At the DFT-LDA level, D03 Fe₃Si shows a net magnetic moment of 4.89 μB/formula unit.

At the r2SCAN+rVV10 level, Ag₂BeI₄ in I-42m shows a total magnetic moment per formula unit of 0.00 μB.